Calculated properties

crystal  symmetry  method  result
MgCdSe2  #8  r²SCAN+rVV10 and r²SCAN  elastic constant (C44) 14.3 GPa; elastic constant (C55) 17.5 GPa; elastic constant (C66) 13.5 GPa; elastic constant (C15) 5.0 GPa; elastic constant (C25) -2.4 GPa; elastic constant (C35) -1.1 GPa
Fe5Co3  #65  DFT (r2SCAN)  elastic constant (C44) 88.2 GPa; elastic constant (C55) 151 GPa; elastic constant (C66) 152 GPa
Pd2SnGe  #14  DFT (r2SCAN)  elastic constant (C44) 76.6 GPa; elastic constant (C55) 75.7 GPa; elastic constant (C66) 31.7 GPa; elastic constant (C15) -0.5 GPa; elastic constant (C25) 0.9 GPa; elastic constant (C35) -1.2 GPa
PtAu2F8  #2  r²SCAN+rVV10  elastic constant (C44) 25.3 GPa; elastic constant (C55) 23.3 GPa; elastic constant (C66) 15.8 GPa; elastic constant (C14) -4.9 GPa; elastic constant (C15) -7.4 GPa; elastic constant (C16) 4.9 GPa